DFT results

We ran r²SCAN+rVV10 on Na3Ca2NpSe6 (space group C2/m) and found that its average electron effective mass is 3.80 m0.
When C10H12N2O4Zn (space group P2/c) is calculated with r²SCAN+rVV10, the average electron effective mass is 5.40 m0.
We ran optB88-vdW on PbCd4S3Se2 (space group R3m) and found that its average electron effective mass is 0.18 m0.
We ran r²SCAN+rVV10 on KP5 (space group Pmc2_1) and found that its average electron effective mass is 0.94 m0.
When GaAl3P2Sb2 (space group Cm) is calculated with r²SCAN (remark: doubtful: two programs disagree under PBEsol), the average electron effective mass is 0.33 m0.
We ran optB88-vdW on C4H10Se (space group P1) and found that its average electron effective mass is 1.00 m0.
When WMo2STe2Se3 (space group Cm) is calculated with rVV10 (remark: doubtful), the average electron effective mass is 0.65 m0.
When Y2TiTe4 (space group C2/m) is calculated with r²SCAN+rVV10, the average electron effective mass is 1.00 m0.
We ran LDA on Sr4MgCdP2As2 (space group Pm) and found that its average electron effective mass is 0.28 m0.
When AgMg2AlO4 (space group I-42m) is calculated with GGA-PBEsol, the average electron effective mass is 0.32 m0.
We ran r²SCAN on NaCuCl2 (space group Pnma) and found that its average electron effective mass is 0.58 m0.
We ran r²SCAN+rVV10 on K2ZrAs2S6 (space group P-3) and found that its average electron effective mass is 1.60 m0.